{"formula": "B2 RhMn", "xc": "GGA-PBEsol", "unit cell volume [Å³]": 26.67, "number of atoms in the cell": 2}
{"formula": "VAg₃Sc₃Te₈", "sg": "No. 166", "xc": "HSE", "unit cell volume (hexagonal axes) [Å³]": 1251, "number of formula units Z": 3}
{"formula": "Pt₂GeSi", "sg": "No. 31", "xc": "PET-OMAD-S (machine-learned potential)", "unit cell volume [Å³]": 124.0, "number of formula units Z": 2}
{"formula": "ZnAg₃La", "sg": "No. 8", "xc": "PET-OMat-S (machine-learned potential)", "cell volume [Å³]": 218.0, "number of formula units Z": 2}
{"formula": "CdAg", "sg": "No. 123", "xc": "PET-OMat-S (machine-learned potential)", "remark": "doubtful: it relaxed to a cell whose proportions differ from the given one's by over 8%", "volume of the conventional unit cell [Å³]": 38.93, "number of atoms in the cell": 2}
{"formula": "Pd₃Co₃Fe₂", "sg": "No. 47", "xc": "MACE-MPA-0 (machine-learned potential)", "unit cell volume (8 atoms) [Å³]": 105.4, "volume per atom [Å³]": 13.18}
{"formula": "Hf2NS", "sg": "Pmm2", "xc": "MACE-MPA-0 (machine-learned potential)", "unit cell volume (Z = 1) [Å³]": 59.01}
{"formula": "Sc₂GeSe₄", "sg": "No. 12", "xc": "GGA-PBEsol", "cell volume [Å³]": 329.9, "number of atoms in the cell": 14, "volume per atom [Å³]": 23.56}
{"formula": "CuPt7N16", "sg": "R-3", "xc": "r²SCAN", "conventional cell volume (hexagonal axes, 72 atoms) [Å³]": 668.9}
{"formula": "Ir₃Hf", "sg": "No. 221", "xc": "PET-OMAD-S (machine-learned potential)", "unit cell volume (4 atoms) [Å³]": 60.31}
{"formula": "AlYCs₂F₆", "sg": "No. 160", "xc": "r²SCAN", "volume of the conventional unit cell (hexagonal axes, 30 atoms) [Å³]": 823.2, "volume per atom [Å³]": 27.44}
{"formula": "Al₂ZnZr₃", "sg": "No. 123", "xc": "AM05", "cell volume V [Å³]": 110.6, "number of formula units Z": 1}